DFT-r2SCAN run on monoclinic GaAlIn2ScN5 (space group Cm, no. 8) finished: unit cell volume (20 atoms) = 266.3 Å³, volume per atom = 13.31 Å³
DFT-PBE run on monoclinic Ni7IrGe2Si6 (space group Pm, no. 6) finished: unit cell volume = 206.7 Å³, number of atoms in the cell = 16
DFT-PBEsol run on rhombohedral ordered HgSe0.5Te0.5 (space group R3m, no. 160) finished: unit cell volume (hexagonal axes) = 381.5 Å³, number of atoms in the cell = 12
rVV10 run on monoclinic C8H18N2Te4 (space group C2/m, no. 12) finished: unit cell volume = 860.2 Å³, number of atoms in the cell = 64, volume per atom = 13.44 Å³
DFT-PBEsol run on monoclinic ordered Hf0.25Ti0.75O2 (space group P2/m, no. 10) finished: unit cell volume (12 atoms) = 130.1 Å³
rev-vdW-DF2 run on monoclinic Sc6S2Se2Te5 (space group C2/m, no. 12) finished: unit cell volume = 805.1 Å³, number of formula units Z = 2
DFT-r2SCAN run on monoclinic La5NO2Se4 (space group C2/m, no. 12) finished: unit cell volume = 1146 Å³, number of atoms in the cell = 48, volume per atom = 23.88 Å³
HSE06+D3 run on orthorhombic Pd3NdH4 (space group Imm2, no. 44) finished: unit cell volume (48 atoms) = 502.1 Å³
DFT-PBEsol run on triclinic Sr3CuZr4As8O32 (space group P1, no. 1) finished: unit cell volume = 708.0 Å³, number of atoms in the cell = 48
DFT-PBEsol run on rhombohedral Al4RhIr2Ti (space group R-3m, no. 166) (remark: not the ground state) finished: unit cell volume (hexagonal axes, Z = 3) = 331.7 Å³
DFT-r2SCAN run on monoclinic Sn2Zn2AsP3 (space group C2, no. 5) finished: unit cell volume = 371.8 Å³, number of formula units Z = 2
DFT-r2SCAN run on orthorhombic VCsN2 (space group Cmce, no. 64) finished: unit cell volume = 658.2 Å³, number of formula units Z = 8, volume per atom = 20.57 Å³
PET-OMat-S (machine-learned potential) run on cubic VLuF6 (space group Fm-3m, no. 225) finished: unit cell volume (Z = 4) = 548.9 Å³
DFT-r2SCAN run on monoclinic Be2ZnS3 (space group Cc, no. 9) finished: unit cell volume (Z = 4) = 384.2 Å³, volume per atom = 16.01 Å³
DFT (LDA) run on tetragonal Os2LuSi2 (space group I4/mmm, no. 139) finished: unit cell volume (Z = 2) = 157.2 Å³, volume per atom = 15.72 Å³
SevenNet-0 (machine-learned potential) run on monoclinic TiZrHf2O8 (space group Cm, no. 8) finished: unit cell volume = 331.3 Å³, number of atoms in the cell = 24